SrZn5 (P6/mmm) / vdW-DF2 / conventional cell volume (6 atoms): 130.4 Å³
NiFePt10 (P2/m) / EAM (force field) (remark: not the ground state) / cell volume (Z = 1): 174.6 Å³
Co2SrO3 (Cmmm) / CHGNet 0.3.0 (machine-learned potential) (remark: doubtful: it relaxed to a cell whose proportions differ from the given one's by over 8%) / unit cell volume (12 atoms): 165.7 Å³
CrCoGa (I4mm) / PBEsol / cell volume (Z = 2): 69.04 Å³ / volume per atom: 11.51 Å³
MgLi2H4 (I4/mmm) / r²SCAN+D4 / cell volume: 142.0 Å³ / number of atoms in the cell: 14
NiCo2Si6 (Fmmm) / MACE-MPA-0 (machine-learned potential) / volume of the unit cell: 471.0 Å³ / number of atoms in the cell: 36
hauerite (MnS2) (Pa-3) / MACE-MPA-0 (a learned potential that was trained on PBE), at its own relaxed structure and not DFT's / unit-cell volume (12 atoms): 218.0 Å³
TiCu4Te4 (I-42m) / r2SCAN / unit cell volume: 427.8 Å³ / number of atoms in the cell: 18 / volume per atom: 23.77 Å³